Crystal; Symmetry; Theory; Result; lab value
Al3 Ru4 Sn1; Im-3m; r²SCAN; "linear CTE α_avg (300 K) 8.015 10⁻⁶/K; mean Gruneisen parameter ⟨γ⟩ (300 K) 1.948; constant-pressure heat capacity at room temperature 187.04 J/(mol K); S(298.15 K) 216.32 J/(mol K)"; -
Au8 Mn2 Zn1; C2/m; r²SCAN; "energy above the hull (EAH) 26 meV/atom; cohesive energy 3.41 eV per atom; DOS at the Fermi level 0.26 per eV per atom; band-structure Sommerfeld coefficient γ_band 6.8 mJ/(mol K²); density 15.71 g cm⁻³; ΔH_f (incl. SOC) -0.206 eV per atom"; -
CdI2-type TiCl2; -; harmonic phonons (r2SCAN+rVV10, with PBEsol+U's Born charges); lattice specific heat at 298 K in the harmonic approximation (r2SCAN) 68.7 J/(mol K); heat capacity 69.8 J/(mol K) (298 K)
BaCaV2Ni2Sb4; C222; PBEsol+DMFT; electronic specific-heat coefficient γ 111.3 mJ/(mol K²); -
Cs2PO3F; Pnma; r²SCAN; "Cv (T = 50 K) 66.5 J/(mol K); Cv (T = 100 K) 92.4 J/(mol K); Cv (T = 200 K) 117.6 J/(mol K); Cv (T = 298 K) 133.7 J/(mol K); Cv (T = 600 K) 158.2 J/(mol K); Cv (T = 1000 K) 168.0 J/(mol K)"; -
Ca3 Fe7 Mn1 O24 Sr5; Cm; r2SCAN+U; "energy above the hull (EAH) 19 meV/atom; DOS at the Fermi level 0.10 per eV per atom; band-structure Sommerfeld coefficient γ_band 9.2 mJ/(mol K²); density 5.17 g cm⁻³"; -
MnGaMoO6; P42nm; r2SCAN+U; "vibrational entropy at 50 K 3.6 J/(mol K); vibrational entropy at 100 K 23.4 J/(mol K); vibrational entropy at 200 K 81.0 J/(mol K); vibrational entropy at 298 K 137.7 J/(mol K); vibrational entropy at 600 K 268.2 J/(mol K); vibrational entropy at 1000 K 376.2 J/(mol K)"; -
Ni7 Sn1; Fm-3m; PBEsol+DMFT; electronic specific-heat coefficient γ 78.720 mJ/(mol K²); -